First-principles data

Pd2NiIn in #123 by PBEsol+DMFT => γ 55.40 mJ/(mol K²)
TiZrVTe6 in #8, (001) in-plane biaxial strain of +1.6%, no out-of-plane cell relaxation by PBEsol+DMFT => γ 57.213 mJ/(mol K²)